First-principles data

r2SCAN meta-GGA predicts that CaB2S4 (Cc, monoclinic) has a density of states effective mass for electrons of 1.9 m0, an effective DOS N_c (T = 300 K) of 6.7e+19 per cm³, a ΔE to next CB of 0.33 eV, a m_h* of 1.9 m0, a hole density-of-states effective mass of 2.2 m0 and an effective density of states for holes at T = 300 K of 8e+19 per cm³. r²SCAN+U gives BaMnV2O8 (C2/c, monoclinic) (remark: the magnetic order is undecided) a maximum on-site magnetic moment of 2.55 Bohr magnetons, a J_s of 0.20 T and a min(E_non-FM) − E_FM of 0.0 meV per magnetic atom. r²SCAN+rVV10 gives C7H7CuINO (P212121, orthorhombic) a hole effective mass along [100] of 0.41 m0 and a hole eff. mass (b direction) of 40 m0. PET-MAD-S 1.6 (machine-learned potential) predicts that Ag3SnF7 (R3m, rhombohedral) has a lowest zone-center optical phonon frequency (negative if imaginary) of 57.91 1/cm. phonons at Γ and the response to a field (r²SCAN+rVV10) predicts that BiSbTe3 (R3m, rhombohedral) has a static relative permittivity supplied to AMSET of 104.4 and an effective polar optical phonon energy of 17 meV. r²SCAN+rVV10 predicts that CrTeI (R3m, rhombohedral) has a bulk elastic modulus of 26 GPa. r²SCAN with HSE06 band edges gives Ca vacancy in CaCu2O4 (I41/a) (in equilibrium with the phases into which the crystal would decompose) a defect formation energy ΔH_D,q (q = +2, E_F = E_V) of 4.57 eV and a defect formation energy ΔH_D,q (q = -2, E_F = E_V) of 8.22 eV. r²SCAN+rVV10 gives the 121Sb nuclear gamma resonance (NGR) spectrum of Hg5Sb2Br5 (P-1, triclinic) a chemical isomer shift of antimony with respect to InSb of -3.76 mm/s, a Mössbauer quadrupole coupling of antimony of -17.52 mm/s, an EFG tensor eigenvalue V_zz for Sb of 40.0 ×10²¹ V/m² and a (V_xx − V_yy)/V_zz at the Sb site of 0.03. MS2 gives cubic perovskite BaSiO3 (Pm-3m, cubic) a volume of 11.0 A^3/atom. r2SCAN meta-GGA predicts that Ni6In2C (P4/mmm) has an elastic modulus c11 of 287 GPa, an elastic modulus c12 of 126 GPa, an elastic modulus c13 of 143 GPa, an elastic modulus c33 of 211 GPa, an elastic modulus c44 of 72.9 GPa and an elastic modulus c66 of 64.1 GPa. r2SCAN meta-GGA gives Pb3Sn2SeTe4 (I4mm, tetragonal) (+2.4% uniaxial strain along [100]) a lowest zone-center optical phonon frequency (negative if imaginary) of -54.02 1/cm. r2SCAN meta-GGA gives Mn2Co21B6 (Fm-3m, cubic) an average linear thermal expansion coefficient at 100 K of 6.4 10⁻⁶/K, an average linear thermal expansion coefficient at 200 K of 10.7 10⁻⁶/K, an average linear thermal expansion coefficient at 300 K of 12.3 10⁻⁶/K, an average linear thermal expansion coefficient at 400 K of 13.1 10⁻⁶/K, an average linear thermal expansion coefficient at 500 K of 13.4 10⁻⁶/K and an average linear thermal expansion coefficient at 700 K of 13.8 10⁻⁶/K.